When Cm2WN4 in Fddd is calculated with r2SCAN, the bandgap calculated with spin–orbit coupling (SOC) is 1.14 eV.

When BeZnTe2 in I-42d is calculated with PBEsol, the atomic volume is 24.8 Å3/atom.

We ran r2SCAN on Tm3Ru in Pnma and found that its Fermi-level DOS projected onto Tm 5d orbitals (per eV per Tm atom) is 0.53 and its Fermi-level DOS projected onto Ru 4d orbitals (per eV per Ru atom) is 0.23.

We ran rVV10 on a Zr_Nb center (site 2 of 2) in PtTiNb2S8 in P3m1 (1 in 8) and found that its substitutional energy is -1.44 eV.

When HfNb3O6 in R-3 is calculated with HSE06, the computed direct gap Eg,dir is 2.265 eV.

When CaC2-type yttrium dicarbide is calculated with r2SCAN, the intrinsic resistivity at 300 K is 14.0 μΩ cm. Experiment gives it a resistivity of 30 μΩ cm.

We ran r2SCAN on a (110)-oriented GeV4S8 surface in I-4m2 (terminated by 2 S, with 2 S and 2 V beneath) and found that its outward relaxation of surface S atoms relative to the slab center is 0.01 Å.

We ran r2SCAN on Ni6Ga5 in C2/m and found that its atomic volume is 12.2 Å3/atom.

When Ni2AuAl in P4/mmm is calculated with r2SCAN, the ε2^inter(0.5 eV) is 72, the ε2^inter(0.75 eV) is 52, the ε2^inter(1 eV) is 38, the ε2^inter(1.25 eV) is 29, the ε2^inter(1.5 eV) is 21 and the ε2^inter(2 eV) is 14.

We ran r²SCAN + SOC on Ag2ZnSnTe2S2 in Fmm2 (remark: The undoped crystal's own electrons and holes change the coefficient by 10 μV/K or more up to 10²⁰ per cm³ at 300 K, up to 10²⁰ at 600 K and up to 10²⁰ at 900 K, and the second set's often at heavier doping and lower temperature too. Those values hang on the overlap, and on giving electrons and holes the same relaxation time. r2SCAN can close a real gap. HSE06 gives these bands a gap of 0.24 eV) and found that its undoped electrical conductivity over relaxation time along the c axis at 300 K is 1.3 ×10¹⁸ per Ω m s, its undoped electrical conductivity over relaxation time along the c axis at 600 K is 2.9 ×10¹⁸ per Ω m s and its undoped electrical conductivity over relaxation time along the c axis at 900 K is 4.7 ×10¹⁸ per Ω m s.

When SrBiVO5 in P-1 (at 600 K) is calculated with r2SCAN, the lattice contribution to the thermal conductivity is 1.5 W m⁻¹ K⁻¹, the kL (no isotope scattering) is 1.5 W m⁻¹ K⁻¹, the lattice contribution to the thermal conductivity with 100 nm grains is 1.3 W m⁻¹ K⁻¹, the phonon thermal diffusivity is 0.61 mm²/s, the isochoric heat capacity per unit volume is 2.42 MJ/(m³ K) and the specific-heat-weighted anharmonic phonon linewidth in percent of frequency is 7.2.

When Nb2Te4O13 in P-1 is calculated with r2SCAN, the valence-band separation Ev1 − Ev2 is 0.01 eV.